Calculated properties

[HSE06] Cu2CoSiO5 (space group C2/m) (remark: with a line 88% as strong at 890 cm⁻¹): HSE06 frequency of the strongest IR mode = 934 cm^-1